{"compound": "Ba4MnSn3O12", "space_group": "Im-3m", "system": "(211) surface, ending in half a plane of O over Ba2MnSnO2, from the bulk band edges", "method": "r2SCAN+U", "surface ionization energy [eV]": 6.22}
{"compound": "barium palladium antimonide (BaPdSb)", "space_group": "P6_3/mmc", "method": "r2SCAN+rVV10", "Ba 5d partial density of states at the Fermi level per eV per Ba atom": 0.32, "Pd 4d partial density of states at the Fermi level per eV per Pd atom": 0.54, "Sb 5s partial density of states at the Fermi level per eV per Sb atom": 0.020, "Sb 5p partial density of states at the Fermi level per eV per Sb atom": 1.09}
{"compound": "barium antimonide (BaSb)", "space_group": "P-62m", "system": "holes", "method": "r2SCAN + SOC", "remark": "The undoped crystal's own electrons and holes change the coefficient by 10 μV/K or more up to 10¹⁹ per cm³ at 600 K and up to 10²⁰ at 900 K, and the second set's often at heavier doping and lower temperature too. Those values, of which some even have their sign reversed, hang on the gap, and on giving electrons and holes the same relaxation time. r2SCAN usually makes a gap too narrow. HSE06 gives these bands a gap of 0.50 eV", "maximum PF/τ at 300 K [×10¹⁰ W/(m K² s)]": 3.1, "maximum PF/τ at 600 K [×10¹⁰ W/(m K² s)]": 7.3, "maximum PF/τ at 900 K [×10¹⁰ W/(m K² s)]": 10}
{"compound": "Al0.875In0.125P/Al0.0625Ga0.9375P0.9375Sb0.0625 heterostructure, strained to Al0.875In0.125P (001)", "method": "HSE06 + SOC", "conduction band discontinuity ΔE_c (positive if higher in Al0.0625Ga0.9375P0.9375Sb0.0625) [eV]": 0.374, "valence band discontinuity ΔE_v (positive if higher in Al0.875In0.125P) [eV]": -0.686, "computed energy gap of Al0.875In0.125P [eV]": 2.202, "computed energy gap of Al0.0625Ga0.9375P0.9375Sb0.0625 [eV]": 1.890}